Simulation summary

When ZrHf2Mg3N6 [C2/m] is calculated with r2SCAN, the elastic tensor component C11 is 463 GPa, the elastic tensor component C12 is 100 GPa, the elastic tensor component C13 is 65.5 GPa, the elastic tensor component C22 is 463 GPa, the elastic tensor component C23 is 65.7 GPa and the elastic tensor component C33 is 376 GPa. We ran HSE06 on Hf2Rh2Au [P4/mbm] (remark: doubtful: it includes the strain energy of another functional's geometry) and found that its E_form is -0.88 eV per atom. We ran r2SCAN+U on NiLiF4 [P21/c] and found that its electron effective mass at 7° from [10−1] is 3.9 m_0, its electron effective mass at 5° from [101] is 8.1 m_0 and its m_e*[010] is 11 m_0. We ran r2SCAN on CdZnSr4Si4O2S12 [P-4] (+3% axial strain along [100] at fixed cross-section) (remark: doubtful) and found that its orientationally averaged effective hole mass (harmonic average) is 1.949 m_0. We ran r2SCAN+rVV10 on Fd-3m Ge(110) with a Fd-3m YPt2(110) overlayer (remark: this method failed a lab check: work of separation) and found that its W_sep is 2.48 J/m2. We ran vdW-DF2 on neutral interstitial hydrogen in AuSc4Se3 [P2/c] (32-atom simulation cell, with respect to the elemental phases) (remark: doubtful: it includes the strain energy of another functional's geometry) and found that its formation energy E_f is 0.47 eV. We ran r2SCAN+rVV10 on AuMnTe4 [C2/m] and found that its 5p-projected electron count per Te site in the occupied bands is 4.3 and its band center ε_5p − E_F of occupied Te states is -3.20 eV. We ran r2SCAN+rVV10 on Hf3LaAs4 [P63/mmc] and found that its volume per atom is 21.7 Å^3/atom.